(11-24)-oriented hexagonal InLu2 surface (P63/mmc, hexagonal) by DFT-r2SCAN (remark: perhaps lowered by a distortion) → surface energy 1.15 J/m²